First-principles data

DFT (r2SCAN) gives tetragonal AgHg2BS4 in I-42m a density of 6.44 g/cm³, an energy above competing phases of 38 meV/atom and a cohesive energy of 2.99 eV/atom. r2SCAN+U+rVV10 gives triclinic Ag2CuPuCl8 in P-1 a field gradient Vzz (Ag) of -3.16 ×10²¹ V/m², a field gradient's asymmetry (Ag) of 0.81, a field gradient Vzz (Cu) of -12.4 ×10²¹ V/m², a field gradient's asymmetry (Cu) of 0.33, a quadrupole coupling size (Cu) of 66.2 MHz and a highest NQR line (Cu) of 33.7 MHz. DFT (r2SCAN) predicts that tetragonal YCoIn4Ga in P4/mmm has an elastic constant (C11) of 146 GPa, an elastic constant (C12) of 40.3 GPa, an elastic constant (C13) of 49.8 GPa, an elastic constant (C33) of 136 GPa, an elastic constant (C44) of 40.1 GPa and an elastic constant (C66) of 43.2 GPa. hybrid DFT (HSE06) predicts that tetragonal ZnPdAu6 in I4/mmm (at the lattice parameters of CdPdAu6) (remark: doubtful) has a density of states within about 0.2 eV of the Fermi level of 0.285 states/eV per atom. DFT (PBEsol) predicts that tetragonal TaNb7Pt4 in I4mm has a volume of 16.8 Å³/atom. r2SCAN+rVV10 predicts that Sr2AuSb in Fm-3m has a rms displacement along one axis at 0 K (Sr) of 0.046 Å, a rms displacement along one axis at 0 K (Au) of 0.049 Å and a rms displacement along one axis at 0 K (Sb) of 0.041 Å. r2SCAN+rVV10 with HSE06 band edges gives O on As's site in BaGe2As2 in P42mc a transition level above valence band (+1/-1) of 0.42 eV and a transition level below conduction band (+1/-1) of 0.27 eV. r2SCAN+SOC gives holes in hexagonal La5Pb3P in P6_3/mcm (remark: The undoped crystal's own electrons and holes change the coefficient by 10 μV/K or more up to 10²⁰ per cm³ at 300 K, up to 10²¹ at 600 K and up to 10²¹ at 900 K, and the second set's often at heavier doping and lower temperature too. Those values, of which some even have their sign reversed, hang on the gap, and on giving electrons and holes the same relaxation time. r2SCAN can close a real gap. HSE06 gives these bands no gap) a Seebeck coefficient at 300 K (doping 1e+18 per cm³) of -42 μV/K, a Seebeck coefficient at 300 K (doping 1e+19 per cm³) of -32 μV/K, a Seebeck coefficient at 300 K (doping 1e+20 per cm³) of 58 μV/K and a Seebeck coefficient at 300 K (doping 1e+21 per cm³) of 28 μV/K.